formula; symmetry; method; result
MgHf3Ru2; P4/mmm; r2SCAN; "volume of the unit cell 108.7 Å³; number of formula units Z 1"
Sr13Ir2; P-1; r2SCAN; "unit cell volume 734.2 Å³; number of atoms in the cell 15; volume per atom 48.95 Å³"
AuAsSe; Pca21; rev-vdW-DF2; "unit-cell volume 279.6 Å³; number of atoms in the cell 12"
Ca2Al6O11; Pnnm; r2SCAN; "unit cell volume 860.3 Å³; number of atoms in the cell 76; volume per atom 11.32 Å³"
SrS3; P-421m; AM05; volume of the unit cell (8 atoms) 172.8 Å³
LiAgB2C2; P-3m1; PBEsol; "unit cell volume 51.94 Å³; number of formula units Z 1"
ordered Sc0.75In0.25N; Pm-3m; r2SCAN; "unit cell volume 93.77 Å³; number of atoms in the cell 8; volume per atom 11.72 Å³"
Sr3PdMnO6; R-3c; PBE+U; "unit cell volume (hexagonal axes) 932.6 Å³; number of atoms in the cell 66"